Compound & Symmetry & Case & Theory & Result \\
\hline
AgInS2 & R-3m & neutral Ag vacancy, Ag-rich & r2SCAN & formation energy 0.47 eV \\
YMg3Au2 & Pmc2_1 & - & r2SCAN & intensity reflection coefficient at 450 nm 67 %; intensity reflection coefficient at 550 nm 67 %; intensity reflection coefficient at 633 nm 67 %; intensity reflection coefficient at 650 nm 67 % \\